* rhombohedral Ti4MoC4N [R-3m]: r2SCAN mean Bader basin volume (Ti) 7.7 Å³, mean Bader basin volume (Mo) 10.8 Å³, mean Bader basin volume (C) 11.7 Å³, mean Bader basin volume (N) 11.7 Å³
* monoclinic Li4Ba3Sn8 [C2/m]: r2SCAN mean Bader basin volume (Li) 4.0 Å³, mean Bader basin volume (Ba) 29.9 Å³, mean Bader basin volume (Sn) 40.3 Å³